First-principles data

## FeOCl-type TiNI
PBE+D3(BJ) results
unit-cell volume: 122.6 Å³
number of atoms in the cell: 6

## ScIn5B2N8 (P3m1, No. 156)
PBEsol results
unit cell volume: 209.5 Å³
number of formula units Z: 1

## LaCrGe3 (P6_3/mmc, No. 194)
r2SCAN results
unit-cell volume (Z = 2): 198.0 Å³

## CaCdAs (C2/m, No. 12)
OFR2 results
cell volume: 300.4 Å³
number of formula units Z: 4
volume per atom: 25.04 Å³